Task: estimate the DFT-r2SCAN result for C1 Ce2 Ge2 Tc2 (C2/m, monoclinic).
Answer: E_above_hull 0.0 meV atom⁻¹, cohesive energy per atom 5.75 eV per atom, DOS at EF 0.75 per eV per atom, bare Sommerfeld coefficient 12.46 mJ/(mol K²) and ρ_calc 7.89 g/cm3